According to PBE+D3(BJ), a freestanding sheet of β-HfNBr (number of layers: 3) has a cleavage energy of 0.32 J m⁻². According to rev-vdW-DF2, a freestanding sheet of orthorhombic BN (No. 42) (thickness 1 layer) has a cleavage energy of 0.33 J m⁻². At the LDA level, a sheet of ZrTe2 (P-3m1) (4 layers) shows a cleavage energy of 0.33 J m⁻². At the LDA level, a freestanding sheet of rhombohedral TiPS$_{3}$ (No. 148) (thickness 1 layer) (remark: doubtful: it includes the strain energy of another functional's geometry) shows a cleavage energy of 0.33 J m⁻². According to r²SCAN+D3(BJ), a freestanding sheet of orthorhombic ordered W$_{0.5}$Mo$_{0.5}$S$_{0.5}$Se$_{1.5}$ (No. 31) (number of layers: 3) has a cleavage energy of 0.48 J m⁻². According to rVV10, a sheet of PbBr2 (P3m1) (2 layers) has a cleavage energy of 0.24 J m⁻². At the PBE+D3(BJ) level, a sheet of Janus PtSSe (P3m1) (1 layer) shows a cleavage energy of 0.64 J m⁻². At the PBE+D3(BJ) level, a freestanding sheet of rhombohedral Bi$_{2}$Se$_{3}$ (No. 166) (number of layers: 2) shows a cleavage energy of 0.41 J m⁻². At the PET-MAD-S 1.6+D3(BJ) (machine-learned potential) level, a freestanding sheet of trigonal WSSe (No. 164) (number of layers: 4) shows a cleavage energy of 0.47 J m⁻². According to LDA, a sheet of HfSn4S10 (C2/m) (1 layer) (remark: doubtful: it includes the strain energy of another functional's geometry) has a cleavage energy of 0.32 J m⁻². At the PBE+D3(BJ) level, a sheet of HfZrSe2Te2 (P2/m) (1 layer) shows a cleavage energy of 0.47 J m⁻². According to LDA, a freestanding sheet of 1T-PtSe$_{2}$ (No. 164) (thickness 1 layer) (remark: doubtful: it includes the strain energy of another functional's geometry) has a cleavage energy of 0.41 J m⁻². At the PET-OMAD-S+D3(BJ) (machine-learned potential) level, a freestanding sheet of monoclinic BiSbTe$_{3}$ (No. 11) (number of layers: 2) shows a cleavage energy of 0.76 J m⁻². At the PBE+D3(BJ) level, a freestanding sheet of monoclinic SnPt$_{2}$SSe$_{5}$ (No. 8) (thickness 1 layer) shows a cleavage energy of 0.49 J m⁻². At the MACE-MPA-0+D3(BJ) (machine-learned potential) level, a freestanding sheet of monoclinic ordered Ge$_{0.5}$Si$_{0.5}$P (No. 8) (number of layers: 3) shows a cleavage energy of 0.54 J m⁻². At the r²SCAN+rVV10 level, a freestanding sheet of hexagonal SiC (No. 187) (thickness 1 layer) shows a cleavage energy of 0.40 J m⁻². According to MACE-MPA-0+D3(BJ) (machine-learned potential), a freestanding sheet of rhombohedral Sb$_{2}$Te$_{3}$ (No. 166) (number of layers: 3) has a cleavage energy of 0.51 J m⁻². At the LDA level, a freestanding sheet of tetragonal CuSnO$_{2}$ (No. 99) (thickness 1 layer) (remark: doubtful) shows a cleavage energy of 0.46 J m⁻². According to PBE+D3(BJ), a freestanding sheet of monoclinic BiSbSeTe$_{2}$ (No. 12) (number of layers: 2) has a cleavage energy of 0.44 J m⁻². At the rev-vdW-DF2 level, a freestanding sheet of orthorhombic PbSiCSn (No. 25) (number of layers: 3) shows a cleavage energy of 0.33 J m⁻². At the PBE+D3(BJ) level, a freestanding sheet of monoclinic SnMoS$_{4}$ (No. 8) (thickness 1 layer) shows a cleavage energy of 0.47 J m⁻². According to PBE+D3(BJ), a freestanding sheet of rhombohedral WS$_{2}$ (number of layers: 5) has a cleavage energy of 0.58 J m⁻². According to PET-OMat-S+D3(BJ) (machine-learned potential), a sheet of Bi2OS2 (P4/nmm) (1 layer) has a cleavage energy of 0.68 J m⁻². At the PBE+D3(BJ) level, a freestanding sheet of trigonal ordered InSe$_{0.5}$S$_{0.5}$ (No. 156) (number of layers: 2) shows a cleavage energy of 0.31 J m⁻².